Computed values

Q: What does SevenNet-0 (machine-learned potential) give for orthorhombic BaSr2RhO5 (Immm)?
A: The unit-cell volume (18 atoms) is 282.2 Å³.

Q: What does DFT (PBEsol) give for MnCoNi2 (C2/m)?
A: The volume of the conventional unit cell (8 atoms) is 86.12 Å³ and the volume per atom is 10.76 Å³.

Task: estimate the r2SCAN meta-GGA result for monoclinic Cs2NaInBr4 (P2/m).
Answer: cell volume (8 atoms) 316.3 Å³ and volume per atom 39.54 Å³

Q: What does r2SCAN meta-GGA give for tetragonal CuAgZnSiS4 (I-4)?
A: The cell volume is 308.1 Å³ and the number of formula units Z is 2.

Q: What does r2SCAN+rVV10 give for ScZrTi (P-6m2)?
A: The unit cell volume is 62.94 Å³ and the number of formula units Z is 1.

Q: What does rev-vdW-DF2 give for Hf2PdAg (P4/mmm)?
A: The unit cell volume (4 atoms) is 75.28 Å³.

Task: estimate the r2SCAN+rVV10 result for PbBeF4 (Pnma).
Answer: volume of the conventional unit cell (24 atoms) 297.1 Å³

Q: What does HSE06 hybrid DFT give for orthorhombic thallium manganese trichloride (TlMnCl3) (Pnma)?
A: The conventional cell volume (20 atoms) is 526.8 Å³.

Task: estimate the SevenNet-0+D3(BJ) (machine-learned potential) result for SnSiO4 (P2).
Answer: cell volume (18 atoms) 258.5 Å³

Task: estimate the DFT (PBE) result for orthorhombic SrNiIn4 (Cmcm).
Answer: unit cell volume (Z = 4) 580.8 Å³

Q: What does r2SCAN meta-GGA give for NaCl-type erbium monosulfide (remark: not the ground state)?
A: The unit cell volume (Z = 4) is 168.4 Å³.

Task: estimate the optB88-vdW result for tetragonal La3In4Ge (I4/mcm).
Answer: unit cell volume (Z = 4) 923.8 Å³

Task: estimate the r2SCAN+U result for monoclinic Lu2NiRhO6 (P21/c).
Answer: unit cell volume 218.0 Å³ and number of formula units Z 2

Q: What does SevenNet-0 (machine-learned potential) give for hexagonal HfZr2 (P6/mmm)?
A: The cell volume is 68.47 Å³ and the number of atoms in the cell is 3.

Task: estimate the HSE06 hybrid DFT result for tetragonal In4AlSbAs4 (I-4).
Answer: cell volume (20 atoms) 567.2 Å³

Q: What does PET-MAD-S 1.6 (machine-learned potential) give for RhSbS (Pmn21)?
A: The unit cell volume (Z = 2) is 115.6 Å³.

Task: estimate the r2SCAN meta-GGA result for hexagonal Mo2GeAs (P-6m2).
Answer: cell volume V 64.00 Å³ and number of formula units Z 1

Task: estimate the r2SCAN+rVV10 result for tetragonal Cs2TiI2Br4 (I4/mmm).
Answer: unit cell volume (18 atoms) 651.8 Å³ and volume per atom 36.21 Å³

Q: What does BEEF-vdW give for orthorhombic Pd2Al (Pnma)?
A: The unit-cell volume is 180.0 Å³, the number of formula units Z is 4 and the volume per atom is 15.00 Å³.

Task: estimate the r2SCAN meta-GGA result for Sc2NiP2 (P63/mmc).
Answer: conventional cell volume (Z = 2) 163.1 Å³

Q: What does r2SCAN meta-GGA give for Er2CO (R-3m)?
A: The volume of the conventional unit cell (hexagonal axes, Z = 3) is 175.6 Å³.

Q: What does vdW-DF-C09 give for AuAg2Br3 (Cmcm)?
A: The unit cell volume (Z = 4) is 568.3 Å³ and the volume per atom is 23.68 Å³.

Task: estimate the r2SCAN meta-GGA result for orthorhombic Y3Ag3Ga8 (Immm).
Answer: cell volume 525.8 Å³ and number of formula units Z 2

Task: estimate the DFT (PBE) result for rhombohedral InAl5N6 (R32).
Answer: conventional cell volume (hexagonal axes, 36 atoms) 391.5 Å³

Task: estimate the r2SCAN meta-GGA result for monoclinic NaIr4S8 (Cm).
Answer: conventional cell volume 468.3 Å³ and number of formula units Z 2

Q: What does r2SCAN meta-GGA give for hexagonal Ti3SiN2 (P63/mmc)?
A: The cell volume (12 atoms) is 135.6 Å³.

Q: What does PET-MAD-S 1.6+D3(BJ) (machine-learned potential) give for triclinic Y2Ga2AlInN6 (P1)?
A: The cell volume is 163.2 Å³ and the number of formula units Z is 1.

Task: estimate the TM result for orthorhombic Mg2ZnCu2O5 (Imm2) (remark: doubtful: the cell isn't fully relaxed).
Answer: unit cell volume (20 atoms) 233.8 Å³

Task: estimate the PET-OMat-S (machine-learned potential) result for hexagonal Lu2NS (P63/mmc).
Answer: volume of the conventional unit cell 131.7 Å³ and number of formula units Z 2

Q: What does PET-OMat-S+D3(BJ) (machine-learned potential) give for monoclinic ScAuV2O7 (C2)?
A: The volume of the unit cell is 306.9 Å³ and the number of formula units Z is 2.

Q: What does r2SCAN meta-GGA give for SmNiAsO (P4/nmm)?
A: The unit cell volume (8 atoms) is 129.3 Å³.

Q: What does HSE06+D3(BJ) give for SrHgAsI (R-3m)?
A: The conventional cell volume (hexagonal axes, 24 atoms) is 738.8 Å³ and the volume per atom is 30.78 Å³.